Simulation summary

BiCo2BP2O10 (#11) was studied in r2SCAN+U, where its energy above hull equals 0.0 meV/atom, its density equals 5.31 g/cm³ and its formation energy with spin-orbit coupling equals -2.131 eV/atom. Experimentally, BiCo2BP2O10 (phase not stated) has a density of 5.319 g/cm³ (single crystal, calculated from X-ray cell).
Within r2SCAN+rVV10, LiMg2InSe4 (#31) is found to have an energy above hull of 13 meV/atom, a cohesive energy of 3.58 eV/atom and a density of 3.88 g/cm³.
Within r2SCAN+rVV10, Ta3SeBr6Cl (#156) is found to have an energy above hull of 10 meV/atom, a cohesive energy of 4.56 eV/atom, a density of 6.78 g/cm³ and a formation energy with spin-orbit coupling of -1.104 eV/atom.
Within r2SCAN+rVV10, BaAgCmTe3 (#63) is found to have an energy above hull of 0.0 meV/atom, a cohesive energy of 4.28 eV/atom, a density of 7.40 g/cm³, a net moment of 0.00 μB per formula unit and a formation energy with spin-orbit coupling of -1.426 eV/atom.
C12H17BO4S (#2) was studied in r2SCAN+rVV10, where its energy above hull equals 194 meV/atom, its cohesive energy equals 4.71 eV/atom and its density equals 1.41 g/cm³.
Li3FeIrO5 (#2) was studied in r2SCAN+U, where its energy above hull equals 28 meV/atom, its density equals 6.43 g/cm³ and its formation energy with spin-orbit coupling equals -1.738 eV/atom.
Fr2ErAgBr6 (#225) was studied in r2SCAN+rVV10 (remark: 4f levels left out), where its energy above hull equals 0.0 meV/atom, its density equals 5.76 g/cm³ and its formation energy with spin-orbit coupling equals -1.799 eV/atom.
Within r2SCAN+rVV10, Rb3SmTm2S6 (C2/m) (remark: 4f levels left out) is found to have an energy above hull of 3 meV/atom and a density of 4.85 g/cm³.
Na3TiF8 (#63) was studied in r²SCAN, where its energy above hull equals 26 meV/atom, its cohesive energy equals 4.32 eV/atom and its density equals 2.80 g/cm³.
NaBaPaO4 (#74) was studied in r²SCAN, where its energy above hull equals 70 meV/atom, its cohesive energy equals 6.16 eV/atom, its density equals 5.88 g/cm³ and its formation energy with spin-orbit coupling equals -3.199 eV/atom.
Within r²SCAN, AgZnF4 (#14) is found to have an energy above hull of 29 meV/atom, a cohesive energy of 3.24 eV/atom and a density of 5.36 g/cm³.
LaThN2I (#11) was studied in r2SCAN+rVV10, where its energy above hull equals 10 meV/atom, its cohesive energy equals 6.24 eV/atom, its density equals 6.83 g/cm³ and its formation energy with spin-orbit coupling equals -1.908 eV/atom.
Rb5LiO2Te (#123) was studied in r2SCAN+rVV10, where its energy above hull equals 41 meV/atom, its cohesive energy equals 2.83 eV/atom, its density equals 3.41 g/cm³ and its formation energy with spin-orbit coupling equals -1.275 eV/atom.
Cs2CuAuCl6 (#139) was studied in r2SCAN+rVV10, where its energy above hull equals 0.0 meV/atom, its cohesive energy equals 3.15 eV/atom, its density equals 4.55 g/cm³ and its formation energy with spin-orbit coupling equals -1.411 eV/atom.
CaAl2TeO6 (#15) was studied in r²SCAN, where its energy above hull equals 95 meV/atom, its cohesive energy equals 5.48 eV/atom, its density equals 4.00 g/cm³ and its formation energy with spin-orbit coupling equals -2.620 eV/atom.
C26H20N6 (P-1) was studied in r2SCAN+rVV10, where its energy above hull equals 281 meV/atom, its cohesive energy equals 5.21 eV/atom and its density equals 1.39 g/cm³.
Sr2TeSe (R3m) was studied in r2SCAN+rVV10, where its energy above hull equals 97 meV/atom, its cohesive energy equals 4.39 eV/atom, its density equals 4.68 g/cm³ and its formation energy with spin-orbit coupling equals -2.112 eV/atom.
Li2CoAgH6 (P-3m1) was studied in r²SCAN, where its energy above hull equals 60 meV/atom, its cohesive energy equals 2.68 eV/atom and its density equals 3.33 g/cm³.
TlCrMo2O8 (P-3m1) was studied in r2SCAN+U, where its energy above hull equals 6 meV/atom, its density equals 4.69 g/cm³ and its formation energy with spin-orbit coupling equals -1.923 eV/atom.
KAsIF3 (#2) was studied in r²SCAN, where its energy above hull equals 0.0 meV/atom, its cohesive energy equals 3.39 eV/atom, its density equals 3.55 g/cm³ and its formation energy with spin-orbit coupling equals -2.113 eV/atom.
Within r2SCAN+rVV10, Fr2AgAsI6 (#225) is found to have an energy above hull of 17 meV/atom, a density of 5.81 g/cm³ and a formation energy with spin-orbit coupling of -0.852 eV/atom.
ScNpO4 (#65) was studied in r²SCAN, where its energy above hull equals 45 meV/atom, its cohesive energy equals 6.80 eV/atom, its density equals 7.22 g/cm³ and its formation energy with spin-orbit coupling equals -3.533 eV/atom.
HgC10N2H8Br2 (#65) was studied in r2SCAN+rVV10, where its energy above hull equals 251 meV/atom, its cohesive energy equals 4.80 eV/atom, its density equals 3.02 g/cm³ and its formation energy with spin-orbit coupling equals -0.060 eV/atom.
Within r2SCAN+U, lanthanum chromium borate (#155) is found to have an energy above hull of 8 meV/atom and a density of 4.40 g/cm³.